Calculations on Ti4MoSe4 (I4/m) with r²SCAN yield a volume of the conventional unit cell of 323.5 Å³, a number of atoms in the cell of 18 and a volume per atom of 17.97 Å³.
Calculations on Ga3AlAs3Sb (Cm) with GFN1-xTB (tight binding) yield a volume of the conventional unit cell of 392.8 Å³, a number of formula units Z of 2 and a volume per atom of 24.55 Å³.
With GGA-PBEsol, we obtain for Cs2PbSnCl6 (P4/m) a volume of the conventional unit cell (10 atoms) of 337.4 Å³.
Calculations on CoHf2 (Fm-3m) with GGA-PBE yield a volume of the conventional unit cell (Z = 4) of 234.9 Å³ and a volume per atom of 19.58 Å³.
With GGA-PBEsol, we obtain for MoAl3 (P63/mmc) a volume of the conventional unit cell of 119.0 Å³ and a number of formula units Z of 2.
With r2SCAN+rVV10, we obtain for La2AsO4(N3) (P-1) a volume of the conventional unit cell (Z = 2) of 338.2 Å³.
With MACE-MPA-0 (machine-learned potential), we obtain for AlBN2 (P-4m2) a volume of the conventional unit cell (Z = 2) of 65.02 Å³ and a volume per atom of 8.128 Å³.
With MS-PBEl, we obtain for MgZr3C (Pm-3m) a volume of the conventional unit cell (Z = 1) of 97.33 Å³.